Computed values

tetragonal AlInAsSb in P-4m2; TPSS; cell volume V: 234.2 Å³; number of formula units Z: 2
AuBi2 in Pa-3; r2SCAN+rVV10; cell volume V (Z = 4): 333.2 Å³